First-principles data

PBEsol+DMFT gives Cu₂VTeS₃ (space group Cm) (+1.5% biaxial strain in the (001) plane, other dimensions held) a Sommerfeld parameter γ of 11.921 mJ/(mol K²).
PBEsol+DMFT predicts that VTaS₄ (space group P2/c) has a Sommerfeld parameter γ of 11.412 mJ/(mol K²).
PBEsol+DMFT gives Ir12Co2Ru (space group I4/m) a Sommerfeld parameter γ of 51.38 mJ/(mol K²).
PBEsol+DMFT predicts that LiCa₂RuO₆ (space group I4/m) has a Sommerfeld parameter γ of 21.37 mJ/(mol K²).
PBEsol+DMFT gives LaY2Co2B2O3 (space group I4/mmm) a Sommerfeld parameter γ of 7.74 mJ/(mol K²).
PBEsol+DMFT predicts that Ti3Te (space group Pm-3m) has a Sommerfeld parameter γ of 17.264 mJ/(mol K²).
PBEsol+DMFT predicts that the (001) surface of VCoAs (space group Pnma) (3.4 Å film) has a Sommerfeld parameter γ of 17.280 mJ/(mol K²).
PBEsol+DMFT gives Ca₂Pd₂AsP (space group Cm) a Sommerfeld parameter γ of 6.726 mJ/(mol K²).